We ran r²SCAN+rVV10 with HSE06 band edges on the point defect N_S in TlSbP2S6 (P21) (site at 0.17 0.41 0.52, multiplicity 2, Wyckoff letter a) (remark: further charges may be stable) and found that its transition level above valence band (+1/-1) is 0.55 eV and its transition level below conduction band (+1/-1) is 2.08 eV.
We ran perturbation theory (r²SCAN) on Cu2HgTiTe4 (P-42m) (temperature: 900, bands: hse06, carriers: electrons, doping: 19) and found that its electronic permittivity, as AMSET was given it is 9.2.
When MgV2Co3Sb3 (Cc) is calculated with r²SCAN, the theoretical least direct gap with spin-orbit coupling is 0.84 eV.
We ran r²SCAN on the (11-20) surface of YRu3B2 (P6/mmm) (ending in 2 Ru over YRuB2) and found that its work function is 4.00 eV.
We ran LDA on Sb2Se2Te (R3m) (uniaxial strain ∥ [0001]: -3%) and found that its lowest optical phonon at the zone centre (negative if imaginary) is 56.46 cm⁻¹.
We ran r²SCAN on Ca2AlRhO5 (Cmc21) and found that its largest longitudinal e is 1.71 C/m², its largest longitudinal d is 17.8 pC/N, its largest shear d is 17.4 pC/N, its size of hydrostatic d is 12.3 pC/N, its largest longitudinal g is 126 mV m/N and its largest thickness coupling k2 is 17.5 %.
We ran r²SCAN on the (100) surface of Ca2Fe2Si2C (C2/m) (terminated by a half layer of C over Ca) and found that its surface energy is 1.55 J/m².
We ran HSE06 on Rb3K3CrBr8 (C2/m) and found that its theoretical band gap is 3.04 eV.
We ran r²SCAN+SOC on conduction-band electrons in AgCuCdSiS4 (I-4) and found that its Seebeck coefficient at 300 K (doping 1e+18 per cm³) is -298 μV/K, its Seebeck coefficient at 300 K (doping 1e+19 per cm³) is -125 μV/K and its Seebeck coefficient at 300 K (doping 1e+20 per cm³) is -34 μV/K.
When I-4 trinickel phosphide (110) on top of P4/nmm Bi2OS2(001) is calculated with r²SCAN+rVV10 (remark: this method failed a lab check: work of separation), the work of separation is 1.12 J/m².
When YNi6Si6 (P-4b2) is calculated with r²SCAN, the volume is 12.6 Å³ per atom.
We ran r²SCAN+rVV10 shifted to the HSE06 gap on Ba2Sn3Sb6 (Pnma) and found that its theoretical onset above band gap is 0.12 eV, its onset of direct absorption at 10 per μm is 0.97 eV, its direct absorption at 589 nm is 49 per μm and its efficiency of an ideal solar cell 0.5 μm thick by direct absorption is 4.8 %.
We ran vdW-DF2 on Ru2Pt3Ag (P4/mmm) (on the lattice of Ru2Ni3Ag) and found that its density of states within about 0.2 eV of the Fermi level is 1.067 states/eV per atom.
When C13H18O2 (P-1) is calculated with HSE06, the theoretical least direct gap is 5.78 eV and the theoretical band gap with spin-orbit coupling is 5.78 eV.
We ran GGA-PBEsol on HfTiO4 (I-4m2) (remark: doubtful: two programs disagree under PBEsol) and found that its volume is 12.7 Å³ per atom.
We ran r²SCAN on the point defect Cl_N in amorphous Si3N4 (averaged over sites, EF = E_VBM, relative to Cl2 and N2 molecules) (remark: the same calculation in HSE06 failed its lab check in oxides; a learned potential made the glass; a lower structure may be missing) and found that its formation energy (charge +2) is 1.61 eV, its formation energy (charge +1) is 2.96 eV, its formation energy (charge 0) is 3.42 eV and its formation energy (charge -1) is 5.27 eV.